Calculated properties

Calculations on Pd2Si3Y3 [Cmcm] with r2SCAN + spin-orbit coupling (remark: The undoped crystal's own electrons and holes change the coefficient by 10 μV/K or more up to 10²¹ per cm³ at 300 K, up to 10²¹ at 600 K and up to 10²¹ at 900 K, and the second set's often at heavier doping and lower temperature too. Those values hang on the overlap, and on giving electrons and holes the same relaxation time. HSE06 gives these bands no gap) yield a relaxation-time-normalized electrical conductivity of the undoped crystal at 300 K of 130 ×10¹⁸ per Ω m s, a relaxation-time-normalized electrical conductivity of the undoped crystal at 600 K of 130 ×10¹⁸ per Ω m s and a relaxation-time-normalized electrical conductivity of the undoped crystal at 900 K of 130 ×10¹⁸ per Ω m s.
Calculations on InTe2Se [P21/m] with r2SCAN + spin-orbit coupling (remark: The undoped crystal's own electrons and holes change the coefficient by 10 μV/K or more up to 10²¹ per cm³ at 300 K, up to 10²¹ at 600 K and up to 10²¹ at 900 K, and the second set's often at heavier doping and lower temperature too. Those values, of which some even have their sign reversed, hang on the overlap, and on giving electrons and holes the same relaxation time. r2SCAN can close a real gap) yield a relaxation-time-normalized electrical conductivity of the undoped crystal at 300 K of 740 ×10¹⁸ per Ω m s, a relaxation-time-normalized electrical conductivity of the undoped crystal at 600 K of 730 ×10¹⁸ per Ω m s and a relaxation-time-normalized electrical conductivity of the undoped crystal at 900 K of 730 ×10¹⁸ per Ω m s.
With HSE06 + spin-orbit coupling, we obtain for Al2InSb3 [Cc] a relaxation-time-normalized electrical conductivity of the undoped crystal at 900 K of 0.0021 ×10¹⁸ per Ω m s.
With HSE06 + spin-orbit coupling, we obtain for Al2GeTe4 [I-4] a relaxation-time-normalized electrical conductivity of the undoped crystal at 600 K of 0.0021 ×10¹⁸ per Ω m s and a relaxation-time-normalized electrical conductivity of the undoped crystal at 900 K of 0.063 ×10¹⁸ per Ω m s.
Calculations on hexagonal Pd2Ge [P-62m] with r2SCAN + spin-orbit coupling (remark: The undoped crystal's own electrons and holes change the coefficient by 10 μV/K or more up to 10²¹ per cm³ at 300 K, up to 10²¹ at 600 K and up to 10²¹ at 900 K, and the second set's often at heavier doping and lower temperature too. Those values hang on the overlap, and on giving electrons and holes the same relaxation time. HSE06 gives these bands no gap) yield a relaxation-time-normalized electrical conductivity of the undoped crystal at 300 K of 470 ×10¹⁸ per Ω m s, a relaxation-time-normalized electrical conductivity of the undoped crystal at 600 K of 470 ×10¹⁸ per Ω m s and a relaxation-time-normalized electrical conductivity of the undoped crystal at 900 K of 470 ×10¹⁸ per Ω m s.
With HSE06 + spin-orbit coupling, we obtain for Bi2Te3 [Fmm2] an undoped conductivity σ along lattice vector c divided by scattering time τ at 300 K of 0.13 ×10¹⁸ per Ω m s, an undoped conductivity σ along lattice vector c divided by scattering time τ at 600 K of 1.9 ×10¹⁸ per Ω m s and an undoped conductivity σ along lattice vector c divided by scattering time τ at 900 K of 5.2 ×10¹⁸ per Ω m s.
Calculations on K4BeP2 [R-3m] with r2SCAN + spin-orbit coupling yield an intrinsic σ/τ along the a axis at 900 K of 0.00087 ×10¹⁸ per Ω m s and an undoped conductivity σ along lattice vector c divided by scattering time τ at 900 K of 0.00079 ×10¹⁸ per Ω m s.
With HSE06 + spin-orbit coupling, we obtain for Bi4Se3Te3 [R3m] an intrinsic σ/τ along the a axis at 300 K of 0.10 ×10¹⁸ per Ω m s, an intrinsic σ/τ along the a axis at 600 K of 1.1 ×10¹⁸ per Ω m s and an intrinsic σ/τ along the a axis at 900 K of 3.0 ×10¹⁸ per Ω m s.
Calculations on YBiO4 [C2/c] with r2SCAN + spin-orbit coupling (remark: The undoped crystal's own electrons and holes change the coefficient by 10 μV/K or more up to 10¹⁸ per cm³ at 900 K, and the second set's often at heavier doping and lower temperature too. Those values hang on the gap, and on giving electrons and holes the same relaxation time. r2SCAN usually makes a gap too narrow. HSE06 gives these bands a gap of 2.27 eV) yield an intrinsic conductivity per unit relaxation time (σ/τ) along the best-conducting principal axis at T = 900 K of 0.0054 ×10¹⁸ per Ω m s, an undoped electrical conductivity over relaxation time along the second principal axis at 900 K of 0.0039 ×10¹⁸ per Ω m s and a smallest eigenvalue of the σ/τ tensor at zero doping and 900 K of 0.0038 ×10¹⁸ per Ω m s.
With r2SCAN + spin-orbit coupling, we obtain for SrAgSF [P4/nmm] a relaxation-time-normalized electrical conductivity of the undoped crystal at 900 K of 0.00024 ×10¹⁸ per Ω m s.
With r2SCAN + spin-orbit coupling, we obtain for CdHg2Se2Te [Cmc2_1] (remark: The undoped crystal's own electrons and holes change the coefficient by 10 μV/K or more up to 10¹⁹ per cm³ at 300 K, up to 10²⁰ at 600 K and up to 10²⁰ at 900 K, and the second set's often at heavier doping and lower temperature too. Those values, of which some even have their sign reversed, hang on the gap, and on giving electrons and holes the same relaxation time. r2SCAN usually makes a gap too narrow. HSE06 gives these bands a gap of 0.29 eV) a relaxation-time-normalized electrical conductivity of the undoped crystal at 300 K of 0.43 ×10¹⁸ per Ω m s, a relaxation-time-normalized electrical conductivity of the undoped crystal at 600 K of 1.2 ×10¹⁸ per Ω m s and a relaxation-time-normalized electrical conductivity of the undoped crystal at 900 K of 2.3 ×10¹⁸ per Ω m s.
Calculations on grumiplucite (Bi2HgS4) [C2/m] with HSE06 + spin-orbit coupling yield an intrinsic conductivity per unit relaxation time (σ/τ) along the best-conducting principal axis at T = 900 K of 0.0018 ×10¹⁸ per Ω m s, an undoped electrical conductivity over relaxation time along the second principal axis at 900 K of 0.0012 ×10¹⁸ per Ω m s and a smallest eigenvalue of the σ/τ tensor at zero doping and 900 K of 0.00077 ×10¹⁸ per Ω m s.